Computed values

| compound | method | result |
|---|---|---|
| Fm-3m Rh(111) on P63/mmc BaNiO3(10-10) | r²SCAN+rVV10 | shortest interatomic distance across the interface 1.98 angstrom; interface dipole 2.56 eV |
| MoC (11-20) on top of Nb2O5 (100) | r²SCAN+rVV10 | shortest interatomic distance across the interface 2.04 angstrom; interface dipole -0.72 eV |
| Mo2N (001) on top of LuNiSb (110) | r²SCAN+rVV10 | shortest interatomic distance across the interface 2.24 angstrom; interface dipole -0.266 eV |
| Bi3Se4 (0001) on top of SnS2 (0001) | r²SCAN+rVV10 | shortest interatomic distance across the interface 3.46 angstrom; interface dipole -0.783 eV |
| cubic LaAlO3 (110) on top of trigonal SiO2 (10-10) | r²SCAN+rVV10 | shortest interatomic distance across the interface 1.59 angstrom |
| MnGa (001) on top of AlP (100) | r²SCAN+rVV10 | shortest interatomic distance across the interface 2.44 angstrom |
| InAs (100) on top of ZnTe (100), coincidence cell 2 | r²SCAN+rVV10 | shortest interatomic distance across the interface 2.42 angstrom |
| P-6m2 MoP(0001) on Cm ScAl3N4(010) [wurtzite (11-20)] | r²SCAN+rVV10 | shortest interatomic distance across the interface 1.98 angstrom; interface dipole 0.962 eV |
| LaGa2 (10-12) on top of monoclinic Ga2O3 (100) | r²SCAN+rVV10 | shortest interatomic distance across the interface 2.41 angstrom; interface dipole -1.35 eV |
| Ga2S3 (010) on top of MgSiAs2 (110) | r²SCAN+rVV10 | shortest interatomic distance across the interface 2.28 angstrom |
| MgAl2O4 (100) on top of rhombohedral CuAlO2 (01-12) | r²SCAN+rVV10 | shortest interatomic distance across the interface 1.86 angstrom |
| InGaP2 (100) [zincblende (110)] on top of Ba2In2O5 (100) | r²SCAN+rVV10 | shortest interatomic distance across the interface 2.06 angstrom; interface dipole 0.66 eV |
| Nb3Te (110) on top of Ca2Ta2O7 (110) | r²SCAN+rVV10 | shortest interatomic distance across the interface 1.92 angstrom; interface dipole 0.0444 eV |
| ScNi2 (110) on top of InGaAs2 (112) [zincblende (110)] | r²SCAN+rVV10 | shortest interatomic distance across the interface 2.32 angstrom; interface dipole -0.29 eV |
| Rh (100) on top of MgS (100) | r²SCAN+rVV10 | shortest interatomic distance across the interface 2.56 angstrom; interface dipole 2.08 eV |
| Ni2Ge (101) on top of AgInSe2 (110) | r²SCAN+rVV10 | shortest interatomic distance across the interface 2.37 angstrom; interface dipole 0.122 eV |